* SrAgBiSe3 [P21/m]: r2SCAN+rVV10 heat capacity at constant volume (50 K) 77.4 J/(mol K), heat capacity at constant volume (100 K) 122.4 J/(mol K), heat capacity at constant volume (200 K) 142.2 J/(mol K), heat capacity at constant volume (298 K) 146.4 J/(mol K), heat capacity at constant volume (600 K) 148.8 J/(mol K), heat capacity at constant volume (1000 K) 149.4 J/(mol K)
* Pt$_{3}$Pd [Cmmm]: PBEsol+DMFT Sommerfeld coefficient γ 17.372 mJ/(mol K²)
* Ta$_{2}$VW$_{3}$ [P4/mmm]: PBEsol+DMFT Sommerfeld coefficient γ 11.964 mJ/(mol K²)
* Cu6TiMoSe8 [P-42m]: r2SCAN convex hull distance ΔE$_{hull}$ 0.0 meV/atom, crystal binding energy relative to isolated atoms 3.91 eV atom⁻¹, N(E$_{F}$) 0.12 per eV per atom, γ$_{band}$ 4.6 mJ/(mol K²), ρ$_{calc}$ 5.48 g/cc